Compound, Space group, Functional, Result
alpha-magnesium hydride, "P4₂/mnm, no. 136", vdW-DF-cx, cell volume V (Z = 2) 61.50 Å³; volume per atom 10.25 Å³
matlockite-type BaFI, -, DFT (PBE), volume of the unit cell (6 atoms) 174.7 Å³
MgZnSb2O7, C2, MACE-MPA-0 (machine-learned potential), cell volume V (22 atoms) 318.5 Å³; volume per atom 14.48 Å³
Bi2O3, P31, DFT (r2SCAN), conventional cell volume (Z = 3) 260.7 Å³; volume per atom 17.38 Å³
wurtzite AlN, P63mc, DFT-LDA, cell volume (4 atoms) 40.84 Å³; volume per atom 10.21 Å³
cubic BaAsO₃, "Fm3̄m, no. 225", hybrid DFT (HSE06), cell volume V (40 atoms) 517.3 Å³
monoclinic SbNb₂PO₁₀, "Pm, no. 6", DFT (r2SCAN), cell volume V (14 atoms) 193.8 Å³
monoclinic MgBe₂H₆, "C2/c, no. 15", DFT (r2SCAN), volume of the conventional unit cell 311.8 Å³; number of formula units Z 4